First-principles data

## CaNi3In2 (P6/mmm)
r2SCAN results
unit cell volume: 105.5 Å³
number of formula units Z: 1

## Zn3HgS4 (P3m1)
PBEsol results
unit-cell volume: 165.4 Å³
number of formula units Z: 1

## Ni5PaH (F-43m)
r2SCAN results
cell volume (28 atoms): 326.2 Å³
volume per atom: 11.65 Å³

## K3BSe3 (C2/c)
r2SCAN+rVV10 results
unit cell volume (Z = 4): 834.4 Å³
volume per atom: 29.80 Å³

## V3Zr (P4/nmm)
LDA results
unit-cell volume: 119.5 Å³
number of formula units Z: 2

## NbHfBC (Cmcm)
r2SCAN results
unit-cell volume (16 atoms): 193.6 Å³
volume per atom: 12.10 Å³

## ScPdAg (I4mm)
PBEsol results
volume of the conventional unit cell (Z = 2): 103.0 Å³

## IrLaCa2Sr (P4/mmm)
MS-B86bl results
cell volume: 190.3 Å³
number of atoms in the cell: 5